Calculations on AgK2As in #63 with HSE yield a calculated electronic band gap of 1.82 eV.
With HSE, we obtain for HfCrKS4 in #10 a calculated electronic band gap of 2.20 eV.